- HfRhIr₂ (P4/mmm, #123): r²SCAN unscreened intraband plasma energy 6.12 eV, minimum unscreened plasma energy over polarizations 5.61 eV, −ε1/ε2 at 633 nm 0.11, absorptance averaged over the solar spectrum in the opaque limit 39 %, T_lum (film thickness 10 nm) 24 %, spectral width of the indefinite-permittivity range 0.00 eV
- Sc₂HfN₃ (P3̄m1, #164), (101̄2) surface: r²SCAN γ_surf 1.52 J/m2
- Tl₂TeO₂F₄ (C2/m, #12): r2SCAN+rVV10 E_above_hull 29 meV atom⁻¹, crystal binding energy relative to isolated atoms 3.58 eV per atom, calculated density 7.30 g cm⁻³, formation energy with SOC -1.703 eV per atom
- TiTa2Ir (P42/mmc): GGA-PBEsol lowest zone-centre optic mode frequency (negative when imaginary) 103.7 cm^-1, ab-plane electron-phonon resistivity at 300 K 27.07 μΩ-cm, phonon resistivity ρph parallel to c at T = 300 K 21.16 μΩ-cm, electron-phonon mass enhancement parameter λ 0.370, electron mean free path at 300 K 5.138 nm
- NbFeCoZn (F-43m): r²SCAN number of electrons in occupied 4d states per Nb atom 4.7, centroid of the occupied Nb 4d PDOS (EF = 0) -2.48 eV, number of electrons in occupied 3d states per Fe atom 6.9, centroid of the occupied Fe 3d PDOS (EF = 0) -2.00 eV, number of electrons in occupied 3d states per Co atom 7.8, centroid of the occupied Co 3d PDOS (EF = 0) -2.26 eV
- C₂H₄N₈O₂Zn (C2/c, #15): r2SCAN+rVV10 stiffness matrix element C11 52.3 GPa, stiffness matrix element C12 42.4 GPa, stiffness matrix element C13 38.8 GPa, stiffness matrix element C22 76.1 GPa, stiffness matrix element C23 40.6 GPa, stiffness matrix element C33 60.9 GPa
- Sr2La2O5 (Cmce), (110) surface: r²SCAN E_vac − E_VBM 4.41 eV
- scheelite-type CaMoO₄: AFQMC on cohesion (with the RPA's size correction) AFQMC cohesive energy 5.88 eV per atom, ratio of the correlation contribution to the total cohesive energy 49 %
- C11b Hf₂Cu: r²SCAN nearest-neighbour Hf–Cu distance 2.83 Å
- CuMgScS₃ (P2₁/m, #11): r²SCAN stiffness matrix element C11 113 GPa, stiffness matrix element C12 35.0 GPa, stiffness matrix element C13 50.7 GPa, stiffness matrix element C22 172 GPa, stiffness matrix element C23 40.6 GPa, stiffness matrix element C33 120 GPa
- spinel ZnGa₂O₄, V_O defect: DD-RSH-CAM (remark: further charges may be stable) transition level ε(+/2+) measured from the VBM 4.20 eV, transition level ε(+/2+) measured down from the CBM 1.64 eV, transition level ε(0/+) measured from the VBM 4.20 eV, transition level ε(0/+) measured down from the CBM 1.64 eV
- Mg₂HgS₃ (Fdd2, #43): r2SCAN+rVV10 V/N 23.4 Å³ per atom